ReCo2Ge [Fm-3m, #225]
functional: PBEsol+DMFT
electronic heat capacity coefficient γ: 23.224 mJ/(mol K²)

CoPtCu12 [R-3, #148]
functional: PBEsol+DMFT
remark: not the ground state
electronic heat capacity coefficient γ: 34.15 mJ/(mol K²)

TiFeSb [Pnma]
functional: r2SCAN
energy above hull: 113 meV/atom
cohesive energy: 4.23 eV/atom
states at Fermi level: 0.38 per eV per atom
unenhanced Sommerfeld coefficient: 2.67 mJ/(mol K²)
density: 7.31 g/cm³
formation energy with spin-orbit coupling: -0.263 eV/atom

Pt9Sn2Ge [P4/mmm, #123]
functional: r2SCAN
energy above hull: 48 meV/atom
cohesive energy: 5.46 eV/atom
states at Fermi level: 0.32 per eV per atom
unenhanced Sommerfeld coefficient: 9.0 mJ/(mol K²)
density: 17.93 g/cm³
formation energy with spin-orbit coupling: -0.290 eV/atom

Sc4AlC2S [P-6m2]
functional: r2SCAN
energy above hull: 90 meV/atom
cohesive energy: 5.75 eV/atom
states at Fermi level: 0.30 per eV per atom
unenhanced Sommerfeld coefficient: 5.68 mJ/(mol K²)
density: 3.28 g/cm³

amorphous C54H26Si20 at 1.998 g/cm³
functional: r2SCAN+rVV10
remark: a learned potential made the glass
vibrational entropy at 300 K: 0.997 k_B per atom
zero-point energy: 171 meV/atom

Y3RhGa3Si2 [P-62m]
functional: PBEsol+DMFT
electronic heat capacity coefficient γ: 5.238 mJ/(mol K²)

Au5Sn with 2/4 of the Sn sublattice occupied by Pb
functional: r2SCAN
remark: it fails the test of stability
volume change on forming from the elements: 0.15 %
heat of formation: 0.0027 eV/atom
energy above competing phases: 0.0503 eV/atom

Hf4AuC2N [R-3m, #166]
functional: r2SCAN
energy above hull: 37 meV/atom
cohesive energy: 7.29 eV/atom
states at Fermi level: 0.38 per eV per atom
unenhanced Sommerfeld coefficient: 7.28 mJ/(mol K²)
density: 13.87 g/cm³
formation energy with spin-orbit coupling: -1.184 eV/atom

HfPd6Sn [P4/mmm, #123]
functional: r2SCAN
energy above hull: 0.0 meV/atom
cohesive energy: 4.98 eV/atom
states at Fermi level: 0.19 per eV per atom
unenhanced Sommerfeld coefficient: 3.52 mJ/(mol K²)
density: 12.21 g/cm³
formation energy with spin-orbit coupling: -0.696 eV/atom

NiPdTe [Pnma]
functional: r2SCAN, quasi-harmonic to first order, at constant pressure, with the electrons' part, if any
heat capacity at constant pressure at 300 K by r2SCAN: 75.6 J/(mol K)

NiCuPb2 [P-3m1, #164]
functional: PBEsol+DMFT
electronic heat capacity coefficient γ: 5.584 mJ/(mol K²)